Calculated properties

Au2F8Zn (P2_1/c, monoclinic), (0 1 0) face, F termination above AuF2 (out of AuF3), F (out of AuF3) and Zn
functional: DFT (r2SCAN)
scalar surface stress ½ Tr f (positive if tensile): 0.0 N/m

Fe2GaMn (P4/mmm, tetragonal), (1 1 1) face, Fe2GaMn termination above Fe2GaMn
functional: DFT (r2SCAN)
scalar surface stress ½ Tr f (positive if tensile): 1.1 N/m

NiRh3Ga2 (P-3m1), (11-20) surface, ending in NiRh3Ga2 over NiRh3Ga2
functional: DFT (r2SCAN)
scalar surface stress ½ Tr f (positive if tensile): 3.1 N/m